InGa4As4Sb (Cm); DFT-r2SCAN; mean As–neighbor distance (4 nearest neighbors) 2.512 Å
In3GaAs2Sb2 (Cm); DFT-r2SCAN; mean As–neighbor distance (4 nearest neighbors) 2.648 Å